Simulation summary

r2SCAN predicts that PdAuF<sub>5</sub> [No. 2] has a mean spins with what they induce (Pd) of 1.9 μB.

r2SCAN predicts that KCoHfS3 [P21/m] has a mean spins with what they induce (Co) of 2 μB.

r2SCAN gives Ti<sub>6</sub>Nb<sub>2</sub>Mo [No. 164] a mean spins with what they induce (Mo) of 0.55 μB.

r2SCAN gives Li<sub>4</sub>RhGeO<sub>6</sub> [No. 5] a mean spins with what they induce (Rh) of 1 μB.

r²SCAN+U predicts that ZnFeRhO<sub>4</sub> [No. 74] has a mean spins with what they induce (Fe) of 5 μB.

r²SCAN+U predicts that Sr2EuV2O8 [R-3m] has a mean spins with what they induce (Eu) of 6.99 μB.

r2SCAN gives Sr<sub>2</sub>LaCu<sub>2</sub>GaO<sub>7</sub> [No. 46] a mean spins with what they induce (Cu) of 0.63 μB.

r²SCAN+U predicts that Li<sub>2</sub>CrV(PO<sub>4</sub>)<sub>2</sub>(OH)<sub>2</sub> [No. 2] has a mean spins with what they induce (Cr) of 3 μB and a mean spins with what they induce (V) of 2 μB.